DFT results

| Compound | Space group | Functional | Remark | Threshold energy for direct absorption of 1 per micrometer [eV] | Calculated onset energy in excess of the band gap Eg [eV] | Threshold energy for direct absorption of 10 per micrometer [eV] | Absorption coefficient at 589 nm from direct transitions [per μm] | Maximum theoretical PV efficiency for a 0.5-micrometer-thick absorber (direct absorption only) [%] |
|---|---|---|---|---|---|---|---|---|
| α-iodic acid | - | r2SCAN+rVV10 shifted to the HSE06 gap | - | 4.53 | 0.07 | 4.72 | 0.00 | 0.0 |
| pyroxene-type BiGaO3 | - | r2SCAN shifted to the HSE06 gap | - | 3.68 | 0.58 | 4.60 | 0.00 | 0.5 |
| C22H13F | P21, No. 4 | r2SCAN+rVV10 shifted to the HSE06 gap | - | 3.33 | 0.24 | 3.38 | 0.00 | 1.9 |
| NaAg2CeBr6 | R3, No. 146 | r2SCAN+U shifted to the HSE06 gap | - | 3.66 | 0.12 | 5.12 | 0.00 | 0.5 |
| FeGaF5 | Immm, No. 71 | r2SCAN+U shifted to the HSE06 gap | - | 6.43 | 2.65 | 7.80 | 0.00 | 0.0 |
| AlAsO3 | R-3 | r2SCAN+rVV10 shifted to the HSE06 gap | - | 5.70 | 0.59 | 5.73 | 0.00 | 0.0 |
| RbPdIO6 | P312, No. 149 | r2SCAN shifted to the HSE06 gap | - | 3.36 | 0.03 | 3.61 | 0.00 | 1.9 |
| K3Hg(NO2)4(NO3) | Pnma, No. 62 | r2SCAN shifted to the HSE06 gap | - | 4.24 | 0.01 | 4.47 | 0.00 | 0.0 |
| InGaP2S8 | P222 | r2SCAN+rVV10 shifted to the HSE06 gap | - | 3.69 | 0.05 | 4.19 | 0.00 | 0.6 |
| TlNpTaO6 | Imma, No. 74 | r2SCAN shifted to the HSE06 gap | - | 3.98 | 0.64 | 4.14 | 0.00 | 0.1 |
| Ba3MnThS6 | R-3c, No. 167 | r2SCAN+rVV10 shifted to the HSE06 gap | - | 2.87 | 0.12 | 3.82 | 0.00 | 5.9 |
| Na2PuO2Cl4 | C2/m, No. 12 | r2SCAN shifted to the HSE06 gap | - | 2.99 | 0.16 | 3.65 | 0.00 | 3.9 |
| SrCCl | C2/m | r2SCAN shifted to the HSE06 gap | - | 5.55 | 0.46 | 5.87 | 0.00 | 0.0 |
| LiTlHfF6 | P-31c, No. 163 | r2SCAN shifted to the HSE06 gap | - | 6.86 | 0.15 | 6.91 | 0.00 | 0.0 |
| Rb2TlNpBr6 | P21/c, No. 14 | r2SCAN+rVV10 shifted to the HSE06 gap | - | 4.47 | 0.83 | 4.75 | 0.00 | 0.1 |
| K2ErIO6 | R-3m | r2SCAN shifted to the HSE06 gap | 4f levels left out | 4.78 | 0.73 | 5.30 | 0.00 | 0.0 |
| PtAl2Br8 | C2/m, No. 12 | r2SCAN+rVV10 shifted to the HSE06 gap | - | 3.40 | 0.14 | 4.08 | 0.00 | 1.2 |
| Na3Cd2AuO6 | C2/m, No. 12 | r2SCAN shifted to the HSE06 gap | - | 3.30 | 0.38 | 3.58 | 0.00 | 2.0 |
| Sr3CdPtO6 | R-3c | r2SCAN shifted to the HSE06 gap | - | 4.09 | 0.34 | 4.64 | 0.00 | 0.0 |
| Co3(PO4)2·8H2O | C2/m | r2SCAN+U+rVV10 shifted to the HSE06 gap | - | 4.92 | 0.68 | 7.10 | 0.00 | 0.0 |
| GdWO4Cl | C2/m, No. 12 | r2SCAN shifted to the HSE06 gap | - | 5.25 | 0.67 | 5.73 | 0.00 | 0.0 |
| magnesium hexafluorogermanate | P312, No. 149 | r2SCAN shifted to the HSE06 gap | - | 8.70 | 0.15 | 9.11 | 0.00 | 0.0 |
| Ga2Se2S | I41md, No. 109 | r2SCAN+rVV10 shifted to the HSE06 gap | - | 2.95 | 0.06 | 3.88 | 0.00 | 5.0 |
| cupric oxide | P42/mmc, No. 131 | r2SCAN shifted to the HSE06 gap | - | 3.09 | 0.38 | 3.09 | 0.00 | 3.1 |
| FrAs4O6Cl | P6/mmm, No. 191 | r2SCAN+rVV10 shifted to the HSE06 gap | - | 4.91 | 0.21 | 4.98 | 0.00 | 0.0 |
| calcium gallate | Ama2, No. 40 | r2SCAN shifted to the HSE06 gap | - | 4.68 | 0.31 | 5.36 | 0.00 | 0.0 |
| CmI3 | R-3, No. 148 | r2SCAN+rVV10 shifted to the HSE06 gap | - | 4.18 | 0.42 | 4.33 | 0.00 | 0.0 |
| C20H18N4O15P2V4 | P-1 | r2SCAN+rVV10 shifted to the HSE06 gap | - | 2.78 | 0.00 | 2.78 | 0.00 | 4.1 |
| BaSr7MnTi7O24 | R3m, No. 160 | r2SCAN+U shifted to the HSE06 gap | - | 3.60 | 0.38 | 3.96 | 0.00 | 0.8 |
| C9H12O5 | P21 | r2SCAN+rVV10 shifted to the HSE06 gap | - | 6.63 | 0.31 | 7.84 | 0.00 | 0.0 |
| vanadium(V) oxide | P1, No. 1 | r2SCAN+rVV10 shifted to the HSE06 gap | - | 4.00 | 0.22 | 4.09 | 0.00 | 0.0 |
| Zn3(VO)2(PO4)4 | Fmm2, No. 42 | r2SCAN shifted to the HSE06 gap | - | 3.15 | 0.05 | 3.50 | 0.00 | 2.9 |